Computed values

Formula; Space group; System; Method; Result
AlPSe; P21/m; -; r2SCAN+rVV10; "E_exf 12.7 meV Å⁻²; E_exfol/atom 53 meV atom⁻¹; exfoliation energy for a more favorable stacking order 14.0 meV Å⁻²; ionization potential of the 2D sheet 5.19 eV; electron affinity of the monolayer 4.09 eV"
Sr2PdSi (strontium palladium silicide); R3m; -; r2SCAN+rVV10; "E_exf 41.4 meV Å⁻²; E_exfol/atom 166 meV atom⁻¹; Fermi-level DOS of the isolated layer 0.41 per eV per atom; monolayer work function 2.83 eV; monolayer thickness excluding van der Waals radii 3.81 angstrom"
Ta5Se2; I4/mmm; -; r2SCAN+rVV10; "E_exf 34.4 meV Å⁻²; non-dispersion part of the exfoliation energy 8.06 meV Å⁻²"
TiNb4Se10 (titanium niobium selenide); Pm; -; r2SCAN+rVV10; E_exf 12.9 meV Å⁻²
NbSe2 (niobium selenide); P-6m2; layer: kind 3 of 3; r2SCAN+rVV10; "E_exf 23.7 meV Å⁻²; E_exfol/atom 83 meV atom⁻¹; exfoliation energy for a more favorable stacking order 24.2 meV Å⁻²; Fermi-level DOS of the isolated layer 0.47 per eV per atom; monolayer work function 5.10 eV"
USe2O7; P-1; -; r2SCAN+rVV10; "E_exf 17.1 meV Å⁻²; E_exfol/atom 54 meV atom⁻¹; vacuum level difference between the two sides of the monolayer 0.05 eV; monolayer thickness excluding van der Waals radii 4.28 angstrom"
Sr4Se3 (strontium selenide); R-3m; -; r2SCAN+rVV10; "E_exf 71.3 meV Å⁻²; E_exfol/atom 170 meV atom⁻¹; Fermi-level DOS of the isolated layer 0.50 per eV per atom; monolayer work function 3.57 eV; monolayer thickness excluding van der Waals radii 11.02 angstrom"
Bi; I4/mmm; -; r2SCAN+rVV10; "E_exf 37.7 meV Å⁻²; E_exfol/atom 200 meV atom⁻¹; Fermi-level DOS of the isolated layer 0.37 per eV per atom; monolayer work function 3.78 eV; monolayer thickness excluding van der Waals radii 2.96 angstrom"
MnSb2F8; C2/m; -; r2SCAN+U+rVV10; "E_exf 23.4 meV Å⁻²; E_exfol/atom 70 meV atom⁻¹; exfoliation energy of the unrelaxed monolayer 29.4 meV Å⁻²"
CaP15 (calcium phosphide); P-1; -; r2SCAN+rVV10; "E_exf 25.3 meV Å⁻²; E_exfol/atom 47 meV atom⁻¹; Fermi-level DOS of the isolated layer 0.33 per eV per atom; monolayer work function 4.12 eV; monolayer thickness excluding van der Waals radii 9.71 angstrom"
HTeO3; Pna21; -; r2SCAN+rVV10; "E_exf 40.6 meV Å⁻²; E_exfol/atom 77 meV atom⁻¹; ionization potential of the 2D sheet 7.86 eV"
Co2RuTa4Se12 (cobalt ruthenium tantalum selenide); C2/m; -; r2SCAN+rVV10; "E_exf 22.4 meV Å⁻²; E_exfol/atom 72 meV atom⁻¹; Fermi-level DOS of the isolated layer 0.20 per eV per atom; monolayer work function 5.28 eV; M_tot (monolayer) 1.18 μB per formula unit"
Tl2IrI2Br4; C2/m; -; r2SCAN+rVV10; "E_exf 19.3 meV Å⁻²; E_exfol/atom 93 meV atom⁻¹; Fermi-level DOS of the isolated layer 0.60 per eV per atom; monolayer work function 5.85 eV; monolayer thickness excluding van der Waals radii 4.25 angstrom"
Y2GeAt2; R-3m; -; r2SCAN+rVV10; "E_exf 15.1 meV Å⁻²; E_exfol/atom 47 meV atom⁻¹; ionization potential of the 2D sheet 4.53 eV"
C4H6CaN6O8P2; P21/c; -; r2SCAN+rVV10; "E_exf 32.6 meV Å⁻²; E_exfol/atom 43 meV atom⁻¹; exfoliation energy of the unrelaxed monolayer 42.4 meV Å⁻²; ionization potential of the 2D sheet 7.73 eV"
In(SeO3)Cl; Pbca; -; r2SCAN+rVV10; "E_exf 17.2 meV Å⁻²; E_exfol/atom 36 meV atom⁻¹; ionization potential of the 2D sheet 7.71 eV; electron affinity of the monolayer 3.44 eV; monolayer thickness excluding van der Waals radii 6.69 angstrom"
InGeTe3; R-3; -; r2SCAN+rVV10; "E_exf 17.1 meV Å⁻²; E_exfol/atom 76 meV atom⁻¹; ionization potential of the 2D sheet 5.54 eV; electron affinity of the monolayer 4.22 eV"
MnCr2O8; C2/m; -; r2SCAN+rVV10; E_exf 17.4 meV Å⁻²
Ac2CdBr8 (actinium cadmium bromide); C2/m; -; r2SCAN+rVV10; "E_exf 11.3 meV Å⁻²; E_exfol/atom 57 meV atom⁻¹; exfoliation energy for a more favorable stacking order 12.5 meV Å⁻²"